DFT results

TlTaOBr4 [C2]
functional: r2SCAN+rVV10
unit-cell volume: 375.5 Å³
number of atoms in the cell: 14